DFT results

With r²SCAN, we obtain for a solid solution of technetium in copper a slope of the stacking-fault energy of 0.608 mJ/m² per at.%, a stacking-fault energy of the pure metal of 51.074 mJ/m² and a volume added per dissolved atom of 4.334 Å³.